First-principles data

Crystal, Space group, Method, Result
monoclinic Ga2S3, -, MACE-MPA-0 (machine-learned potential), cell volume 460.0 Å³; number of formula units Z 4
NbAl5, R-3c, DFT (LDA), "unit cell volume (hexagonal axes, Z = 6) 565.7 Å³; volume per atom 15.71 Å³"
orthorhombic ThCo2AsN, No. 63, DFT-r2SCAN, cell volume V 289.6 Å³; number of atoms in the cell 20
rhombohedral CS14, No. 166, HSE06+D3, unit cell volume (hexagonal axes) 1255 Å³; number of formula units Z 3
PbBi4Te7, P-3m1, r2SCAN+rVV10, unit-cell volume 418.1 Å³; number of formula units Z 1; volume per atom 34.84 Å³
monoclinic Ag2CdSiSe2Te2, No. 6, PET-OMat-S (machine-learned potential), volume of the unit cell 469.4 Å³; number of atoms in the cell 16
Y2Ir2O7, Fd-3m, DFT-r2SCAN, unit cell volume (Z = 8) 1051 Å³
rhombohedral perovskite KNbO3, -, MACE-MPA-0 (machine-learned potential), "volume of the unit cell (hexagonal axes, 15 atoms) 205.9 Å³; volume per atom 13.72 Å³"
tetragonal CdZn3Se2Te2, No. 115, Stillinger-Weber (force field), cell volume 213.6 Å³; number of atoms in the cell 8; volume per atom 26.70 Å³
rhombohedral RhTe6Cl3, No. 167, r2SCAN+D4, "volume of the unit cell (hexagonal axes, 60 atoms) 1761 Å³"
orthorhombic intermetallic Pd5Zn, No. 65, DFT-PBEsol, volume of the unit cell (12 atoms) 171.6 Å³
monoclinic Cd2Sn2As2BiSb, No. 5, DFT-PBEsol, unit cell volume (16 atoms) 505.1 Å³
monoclinic RuRhSi2 (ruthenium rhodium silicide), No. 8, DFT-r2SCAN, unit cell volume (Z = 2) 102.2 Å³; volume per atom 12.77 Å³
tetragonal YZrTe (yttrium zirconium telluride), No. 129, mBEEF, unit cell volume (6 atoms) 148.5 Å³
orthorhombic SmNiH3 (samarium nickel hydride), No. 63, DFT-r2SCAN, unit cell volume (Z = 4) 198.4 Å³; volume per atom 9.920 Å³
Hf7Sn8TaF48, I4/mmm, r2SCAN0, volume of the conventional unit cell 2683 Å³; number of atoms in the cell 128
SbAsSe4, P-1, HSE06+D3, unit cell volume 348.1 Å³; number of formula units Z 2
Fe(H2PO4)2·2H2O, P21/c, r2SCAN+U+rVV10, volume of the conventional unit cell 375.1 Å³; number of formula units Z 2
rhombohedral Al4NPSb2, No. 160, DFT-r2SCAN, unit cell volume (hexagonal axes) 527.9 Å³; number of atoms in the cell 24
monoclinic InAl2P2As, No. 8, DFT (LDA), unit cell volume 266.6 Å³; number of atoms in the cell 12
tetragonal MoCrB2 (molybdenum chromium boride), No. 109, DFT-PBE, cell volume 150.9 Å³; number of atoms in the cell 16
hexagonal intermetallic TiPtAl, No. 194, DFT (LDA), cell volume V (Z = 2) 88.05 Å³
CaF2-type NiSi2, -, DFT-r2SCAN, unit cell volume 156.0 Å³; number of formula units Z 4; volume per atom 13.00 Å³
B2 PdAl, No. 221, DFT-HSE06, cell volume (2 atoms) 28.41 Å³